ε-TaN (P-62m), Rh as a dilute alloying solute by r2SCAN (remark: it replaces Ta) → solution enthalpy at the solid solubility limit 2.70 eV, ΔV -0.2 Å³ per solute atom, impurity moment μ_imp 0.9 Bohr magnetons
Zn6La2Ge3 (P-62m), dilute B_Ge defect by r2SCAN → solution enthalpy at the solid solubility limit 1.37 eV, ΔV -12.0 Å³ per solute atom
Pb3Yb5 (P63/mcm), S as a dilute alloying solute by r2SCAN (remark: it replaces Pb) → solution enthalpy at the solid solubility limit 1.48 eV, ΔV -15.0 Å³ per solute atom
MnPt (P4/mmm), dilute Ca solute by r2SCAN (remark: it replaces Mn) → solution enthalpy at the solid solubility limit 1.46 eV, ΔV 10.0 Å³ per solute atom